Computed values

PBE run on AlTaO4 in Cmc21 finished: cell volume (24 atoms) = 290.7 Å³
PET-OMat-S+D3(BJ) (machine-learned potential) run on ScGa3O6 in Cm finished: cell volume = 227.4 Å³, number of formula units Z = 2
r2SCAN run on ZrTaVCo3Sn2Bi in Cm finished: cell volume = 318.8 Å³, number of atoms in the cell = 18, volume per atom = 17.71 Å³
PBE run on Hf3BC2 in I4/mmm finished: cell volume = 156.1 Å³, number of formula units Z = 2
PBE run on CrNi6Al in P4/mmm finished: cell volume (Z = 1) = 89.61 Å³
r2SCAN+rVV10 run on WSTe in R3m finished: cell volume (hexagonal axes, 9 atoms) = 194.6 Å³
MACE-MPA-0 (machine-learned potential) run on Li6CdCl8 in Fm-3m finished: cell volume = 1145 Å³, number of formula units Z = 4
r2SCAN+rVV10 run on CoGeOS in P21/m finished: cell volume = 136.6 Å³, number of formula units Z = 2
r2SCAN+SOC run on HfZrSn2S8 in I-4m2 finished: cell volume = 568.6 Å³, number of formula units Z = 2
SevenNet-l3i5 (machine-learned potential) run on LaCr2B6 in Immm finished: cell volume = 172.4 Å³, number of formula units Z = 2
r2SCAN+rVV10 run on Y2Zr3Ge4 in P21/c finished: cell volume (Z = 2) = 373.7 Å³
r2SCAN run on La15Mg4In in P4/mmm finished: cell volume (Z = 1) = 671.4 Å³
PBEsol run on Rh4Zn3Sb in I4/mmm finished: cell volume = 223.1 Å³, number of atoms in the cell = 16
HSE06 run on MnV2O5 in Cmcm finished: cell volume = 421.4 Å³, number of formula units Z = 4
PBE run on Dion–Jacobson layered perovskite CsCa2Nb3O10 in P4/mmm finished: cell volume (16 atoms) = 240.3 Å³, volume per atom = 15.02 Å³
r2SCAN+rVV10 run on Cs2SCl6 in Fm-3m finished: cell volume (Z = 4) = 1037 Å³
r2SCAN+U run on CrNb2O6 in P42/mnm finished: cell volume = 200.9 Å³, number of formula units Z = 2, volume per atom = 11.16 Å³
PET-OMAD-S (machine-learned potential) run on L12 ScAl3 in Pm-3m finished: cell volume = 67.45 Å³, number of atoms in the cell = 4, volume per atom = 16.86 Å³
LAK run on Sr4As in Pm-3m finished: cell volume = 241.5 Å³, number of atoms in the cell = 5
r2SCAN run on NaLaTa2O7 in Cmc21 finished: cell volume = 566.7 Å³, number of atoms in the cell = 44
SevenNet-0 (machine-learned potential) run on Sn4Sb2Te5Se3 in P1 (remark: doubtful: it relaxed to a cell whose proportions differ from the given one's by over 8%) finished: cell volume = 478.4 Å³, number of formula units Z = 1
PET-OMat-S (machine-learned potential) run on Li2MgI4 in C2/m finished: cell volume = 479.9 Å³, number of formula units Z = 2
PET-MAD-S 1.6 (machine-learned potential) run on NaKSeS in P3m1 finished: cell volume = 114.5 Å³, number of formula units Z = 1
PBEsol run on MgAuGa in F-43m finished: cell volume (12 atoms) = 237.2 Å³